First-principles data

At the r2SCAN level, tetragonal HfNi₂Si₂ (I4/mmm) shows a cell volume V (Z = 2) of 133.3 Å³.

According to PBEsol, monoclinic Co₂PtNiSi₄ (Pm) has a cell volume V of 99.16 Å³, a number of atoms in the cell of 8 and a volume per atom of 12.39 Å³.

At the HSE06 level, CuIn2 (Fm-3m) shows a cell volume V (Z = 4) of 254.9 Å³ and a volume per atom of 21.24 Å³.

According to PET-OMAD-S (machine-learned potential), fluorite CaF₂ has a cell volume V of 159.1 Å³, a number of formula units Z of 4 and a volume per atom of 13.26 Å³.

At the r2SCAN level, monoclinic Y₈PtIn₂ (C2/m) shows a cell volume V of 633.2 Å³ and a number of atoms in the cell of 22.

According to r2SCAN, infinite-layer NdNiO₂ has a cell volume V of 50.28 Å³ and a number of formula units Z of 1.

According to LDA, tetragonal YZrIr₂Al (I-4m2) has a cell volume V (10 atoms) of 190.0 Å³.

According to rigid-ion Morse (force field), Mg2ZrTi3O10 (Cm) has a cell volume V of 390.7 Å³ and a number of atoms in the cell of 32.